## LaFeSb₂ [P4/nmm]
r²SCAN results
cell volume: 203.7 Å³
number of atoms in the cell: 8

## Y₂Mn₄C₅ [C2/m]
r²SCAN results
unit cell volume: 256.7 Å³
number of atoms in the cell: 22

## ordered In₀.₅Ga₀.₅S [P6₃mc]
PBE+D3 results
cell volume V (8 atoms): 194.0 Å³
volume per atom: 24.25 Å³

## rock salt CaS [Fm-3m]
LAK results
conventional cell volume (Z = 4): 187.0 Å³
volume per atom: 23.38 Å³

## Y₃Ir₂PdAl₃ [P-62m]
r²SCAN results
cell volume V (9 atoms): 173.3 Å³
volume per atom: 19.26 Å³

## K₂HfBrI₅ [I4mm]
PET-MAD-S 1.6 (machine-learned potential) results
cell volume V: 735.7 Å³
number of formula units Z: 2

## Zr₂TiSnN₄Cl₄ [Fmm2]
PBE+D3(BJ) results
cell volume (48 atoms): 911.0 Å³

## MgCdHgSe₃ [P3m1]
r²SCAN results
volume of the unit cell: 169.4 Å³
number of formula units Z: 1

## Sc2CuGa3 [P3m1]
r²SCAN results
conventional cell volume: 103.1 Å³
number of formula units Z: 1

## InAlSSe [Pm]
vdW-DF2 results
unit-cell volume (8 atoms): 228.1 Å³

## Mg₂CdO₃ [Immm]
OFR2 results
unit cell volume: 127.9 Å³
number of formula units Z: 2
volume per atom: 10.65 Å³

## Fe₂WO₆ [R3m]
r²SCAN results
conventional cell volume (hexagonal axes, 54 atoms): 734.9 Å³
volume per atom: 13.61 Å³

## BiMnS₂Cl [Pnma]
r²SCAN results
cell volume: 452.6 Å³
number of atoms in the cell: 20

## ScAl2N3 [Cmc21]
r²SCAN results
unit cell volume: 276.2 Å³
number of formula units Z: 4
volume per atom: 11.51 Å³

## Pt3Te [I4/mmm]
r2SCAN+D4 results
volume of the unit cell: 309.1 Å³
number of formula units Z: 4

## Lu₂S₃ [R-3c]
r²SCAN results
volume of the conventional unit cell (hexagonal axes): 710.4 Å³
number of atoms in the cell: 30